First-principles data

Within r²SCAN+rVV10, PbLu2Br2 (space group R-3m) is found to have a minimum Lu–Br interatomic distance of 2.93 angstrom and a minimum Pb–Lu interatomic distance of 2.96 angstrom.
Within DFT-r2SCAN, Pr4Mg7Ge6 (space group C2/m) is found to have a minimum Mg–Ge interatomic distance of 2.61 angstrom and a minimum Pr–Ge interatomic distance of 3.12 angstrom.
Y2AsP (space group P4/mmm) was studied in DFT-r2SCAN, where its minimum Y–As interatomic distance equals 2.88 angstrom and its minimum Y–P interatomic distance equals 2.88 angstrom.
Zr8C2O (space group C2/m) was studied in DFT-r2SCAN, where its minimum Zr–C interatomic distance equals 2.21 angstrom and its minimum Zr–O interatomic distance equals 2.25 angstrom.
Hf2Ir2Au (space group P4/mbm) was studied in DFT-r2SCAN, where its minimum Hf–Ir interatomic distance equals 2.68 angstrom and its minimum Ir–Au interatomic distance equals 2.95 angstrom.
Zr2Cu3AuAl2 (space group P3m1) was studied in DFT-r2SCAN, where its minimum Cu–Al interatomic distance equals 2.52 angstrom, its minimum Au–Al interatomic distance equals 2.63 angstrom and its minimum Zr–Cu interatomic distance equals 2.66 angstrom.
Co2RuGa3 (space group P4/mmm) was studied in DFT-r2SCAN, where its minimum Co–Ga interatomic distance equals 2.49 angstrom and its minimum Ru–Ga interatomic distance equals 2.56 angstrom.
Within DFT-r2SCAN, ZrCuAu2 (space group Pmmn) is found to have a minimum Cu–Au interatomic distance of 2.77 angstrom and a minimum Zr–Au interatomic distance of 2.79 angstrom.